{"compound": "YNi3Si2", "space_group": "P63/mmc", "method": "r²SCAN", "nearest neighbours (Ni–Si) [Å]": 2.26, "nearest neighbours (Ni–Ni) [Å]": 2.51, "nearest neighbours (Y–Si) [Å]": 3.00}
{"compound": "ZnCa2N2", "space_group": "I4/mmm, tetragonal", "method": "r²SCAN shifted to the HSE06 gap", "refractive index at 589 nm (across c)": 2.35, "refractive index at 589 nm (along c)": 3.03}
{"compound": "LaAuGaAl2", "system": "(100) film, about 9 Å thick ({100} on the underlying tetragonal axes)", "method": "HSE12s", "calculated band gap [eV]": 0.00}
{"compound": "ordered HfTe0.75Se1.25", "space_group": "P3m1, trigonal", "method": "r²SCAN", "formation energy [eV per atom]": -1.35}
{"compound": "VMgO2", "space_group": "R-3m, rhombohedral", "method": "r²SCAN+U", "formation energy [eV per atom]": -2.59}
{"compound": "GaIn3Cd2O8", "space_group": "R-3m, rhombohedral", "method": "GGA-PBEsol", "lowest optical phonon at the zone centre (negative if imaginary) [cm⁻¹]": 85.02}
{"compound": "Be7Mg5As8", "space_group": "P3m1, trigonal", "method": "r²SCAN+rVV10", "formation energy [eV per atom]": -0.45}
{"compound": "InY2K3S6", "space_group": "C2/m, monoclinic", "method": "r²SCAN+rVV10", "energy above hull [meV/atom]": 27, "cohesive energy [eV/atom]": 4.54, "density [g/cm³]": 3.34}
{"compound": "IrLaPO", "space_group": "P4/nmm, tetragonal", "method": "r²SCAN", "formation energy [eV per atom]": -2.16}
{"compound": "HfAu2Cu", "space_group": "P4/mmm", "method": "r²SCAN", "volume [Å³ per atom]": 16.8}
{"compound": "Mg23Sr6(100) surface", "space_group": "Fm-3m, cubic", "system": "outermost layer 4 Mg, subsurface 4 Mg and Sr and, on the other side, outermost layer Sr4Mg3, subsurface 4 Mg", "method": "r²SCAN", "mean surface energy [J/m²]": 0.66, "mean tensile surface stress averaged over directions [N/m]": 0.3}
{"compound": "Ca8SrBa4(10-11) surface", "space_group": "R-3m, rhombohedral", "system": "outermost layer a half layer of Ca, subsurface Ba, Ca, Ca, Ba, Ca, Ca, Ba, Ca and Ca", "method": "r²SCAN", "work function [eV]": 2.52}